Simulation summary

compound  functional  remark  out-of-plane static permittivity of the film's bulk crystal  optical dielectric constant of the film's bulk crystal along the film normal
palladium(111) [Fm-3m] with a zirconia(101) [P4_2/nmc] overlayer  r2SCAN+rVV10  this method missed its lab check  49.9  5.11